Calculated properties

Within r2SCAN, YbCoC2 (Amm2) is found to have a heat of formation of -0.28 eV per atom.

Within HSE06, monoclinic mercury(II) molybdate (C2/c, No. 15) is found to have a heat of formation of -1.41 eV per atom.

Within r2SCAN, USi (Pnma) is found to have a heat of formation of -0.37 eV per atom. Measurements on it find a formation enthalpy of -80.3 kJ/mol (orthorhombic).

Within r2SCAN, cubic SrRhAs (P2₁3, No. 198) is found to have a heat of formation of -1.00 eV per atom.